With r²SCAN, we obtain for Hf6N2Po (space group P21212) a net magnetic moment of 0.00 μB per formula unit.
Calculations on TaGaC (space group I4/mmm) with r²SCAN yield a net magnetic moment of 0.00 μB per formula unit.
With revTPSS, we obtain for Rh3Y4 (space group I-43d) a net magnetic moment of 0.00 μB per formula unit.
With r²SCAN+rVV10, we obtain for NaRaF3 (space group P4/mbm) a net magnetic moment of 0.00 μB per formula unit.
Calculations on Sr2CuO5C (space group I4/m) with r²SCAN+U yield a net magnetic moment of 0.00 μB per formula unit.
Calculations on AgNi8 (space group I4/mmm) with LDA (remark: another spin order may be lower) yield a net magnetic moment of 4.61 μB per formula unit.
Calculations on MgSi2B2O8 (space group P-1) with r²SCAN+rVV10 yield a net magnetic moment of 0.00 μB per formula unit.
Calculations on CdBaPF (space group P4/nmm) with r²SCAN yield a net magnetic moment of 0.00 μB per formula unit.
Calculations on PdRb2Se2 (space group Immm) with r²SCAN yield a net magnetic moment of 0.00 μB per formula unit.
Calculations on AlSc2 (space group P-62c) with r²SCAN yield a net magnetic moment of 1.0 μB per formula unit.
Calculations on ZrLa2Se5 (space group Pnma) with r²SCAN+rVV10 yield a net magnetic moment of 0.00 μB per formula unit.
Calculations on Mn16ZnSr7F48 (space group P31m) with HSE06 (remark: the magnetic order is undecided) yield a net magnetic moment of 40.00 μB per formula unit.
Calculations on MgMnSr2O2Se2 (space group Cm) with r²SCAN yield a net magnetic moment of 0.00 μB per formula unit.
Calculations on VB4 (space group Immm) with r²SCAN yield a net magnetic moment of 0.00 μB per formula unit.
Calculations on BaLiBS3 (space group P21/c) with r²SCAN+rVV10 yield a net magnetic moment of 0.00 μB per formula unit.
Calculations on Y8Si (space group C2/m) with r²SCAN yield a net magnetic moment of 0.14 μB per formula unit.
Calculations on spinel Fe2CoO4 (space group Fd-3m) with r²SCAN (remark: doubtful: two programs disagree under PBEsol) yield a net magnetic moment of 13.00 μB per formula unit.
Calculations on Co2PtNiCu4 (space group P3m1) with r²SCAN (remark: another spin order may be lower) yield a net magnetic moment of 4.02 μB per formula unit.
With PBEsol, we obtain for MgBeF4 (space group Cmcm) a net magnetic moment of 0.00 μB per formula unit.
Calculations on Bi2Ba (space group Cmcm) with r²SCAN+rVV10 yield a net magnetic moment of 0.00 μB per formula unit.
With vdW-DF3-opt2, we obtain for SbTe2 (space group P-3m1) a net magnetic moment of 0.00 μB per formula unit.
With r²SCAN+rVV10, we obtain for C24H26Cr (space group P-1) a net magnetic moment of 0.00 μB per formula unit.
Calculations on FeCuKSe2 (space group Cccm) with r²SCAN yield a net magnetic moment of 0.00 μB per formula unit.
Calculations on PtVSi (space group F-43m) with PBE (remark: another spin order may be lower) yield a net magnetic moment of 1.00 μB per formula unit.
Calculations on C40 VSi2 with r²SCAN+rVV10 (remark: the magnetic order is undecided) yield a net magnetic moment of 0.19 μB per formula unit.
Calculations on Mg2YRu2 (space group I4/mmm) with LDA yield a net magnetic moment of 0.03 μB per formula unit.
With r²SCAN, we obtain for Sn3Se4 (space group Pbam) a net magnetic moment of 0.00 μB per formula unit.
With PBE+U, we obtain for Fe11Gd3B4 (space group P6/mmm) (remark: another spin order may be lower) a net magnetic moment of 2.97 μB per formula unit.
Calculations on Ga2Fe2Rh3Co (space group Fmmm) with r²SCAN+rVV10 (remark: another spin order may be lower) yield a net magnetic moment of 9.33 μB per formula unit.
With optB88-vdW+U, we obtain for CoFeEuP2 (space group I-4m2) (remark: another spin order may be lower) a net magnetic moment of 7.13 μB per formula unit.
Calculations on Pd2MnLu2 (space group P4/mbm) with r²SCAN yield a net magnetic moment of 0.00 μB per formula unit.
Calculations on NiCo4Mn (space group P2/m) with PBEsol (remark: another spin order may be lower) yield a net magnetic moment of 8.99 μB per formula unit.